First-principles data

KHf₂S₄ (P2/m, no. 10)
functional: r2SCAN+rVV10, from the Fermi surface
average Drude plasma frequency: 3.04 eV

BiTaS₂ (P6₃/mmc, no. 194)
functional: r2SCAN, from the Fermi surface
average Drude plasma frequency: 5.19 eV

NdYSbTe₃ (Pmm2, no. 25)
functional: r2SCAN+rVV10, from the Fermi surface
average Drude plasma frequency: 4.87 eV

LuTaCN (P4/nmm, no. 129)
functional: a sum over the Fermi surface (r2SCAN on LDA's structure, without spin-orbit coupling)
average Drude plasma frequency: 4.78 eV
minimum plasma frequency over all directions: 1.97 eV
largest principal plasma frequency: 5.69 eV
rms Fermi velocity: 6.60 10⁵ m/s
product of bulk resistivity and electron mean free path: 15.3 10⁻¹⁶ Ω m²
best-axis ρλ product: 11.2 10⁻¹⁶ Ω m²

Rb₂Au₂Cd (C2/c, no. 15)
functional: r2SCAN, from the Fermi surface
average Drude plasma frequency: 3.30 eV

Sr3Hg6Cd5Te2 (R-3m)
functional: r2SCAN+rVV10, from the Fermi surface
average Drude plasma frequency: 3.98 eV

Y₃PtCd₅ (P6̄, no. 174)
functional: PBEsol, from the Fermi surface
average Drude plasma frequency: 3.26 eV

Fe₂NiIr (I4/mmm, no. 139)
functional: r2SCAN, from the Fermi surface
average Drude plasma frequency: 4.27 eV

LiSrPo₃ (Cmcm, no. 63)
functional: r2SCAN+rVV10, from the Fermi surface
average Drude plasma frequency: 5.86 eV

Ni₂BeSi₂ (P3̄m1, no. 164)
functional: PBEsol, from the Fermi surface
average Drude plasma frequency: 5.26 eV

CoCu2AgAu7O2 (P3m1)
functional: r2SCAN+rVV10, from the Fermi surface
average Drude plasma frequency: 6.39 eV

Ta₄NiSi (P4/mcc, no. 124)
functional: r2SCAN, from the Fermi surface
average Drude plasma frequency: 2.51 eV